DFT results

Crystal & Symmetry & Functional & Result \\
\hline
MnCr2WO8 & Cmmm & r2SCAN+U & volume of the unit cell 242.9 Å³; number of formula units Z 2; volume per atom 10.12 Å³ \\
orthorhombic Ni$_3$Fe$_3$Cu$_2$ intermetallic & No. 65 & EAM (force field) & cell volume V (16 atoms) 184.1 Å³ \\
hexagonal RuAl$_4$ intermetallic & No. 187 & MS1 & unit cell volume (Z = 2) 155.1 Å³; volume per atom 15.51 Å³ \\
MnZnSe2 & P3m1 & PBEsol & cell volume (Z = 1) 93.96 Å³; volume per atom 23.49 Å³ \\